First-principles data

r2SCAN+U gives tetragonal La₂CoO₄ (No. 139) a net magnetization of 0.00 μB/atom.

r2SCAN+rVV10 gives Bi₂Sn₃Te₆ (No. 166) a bulk modulus of 36 GPa.

r2SCAN predicts that Ce₂Mn₂C₃ (No. 12) has an electric field gradient (EFG) V_zz at manganese nuclei of -1.97 ×10²¹ V/m², an EFG asymmetry parameter η at the Mn site of 0.18, a Mn quadrupolar coupling constant C_Q (absolute value) of 15.7 MHz and a highest Mn NQR frequency of 4.68 MHz.

HSE06 gives Sn2VF6 (C2/c) a calculated E_g^dir of 2.64 eV and a calculated E_g^SOC of 2.57 eV.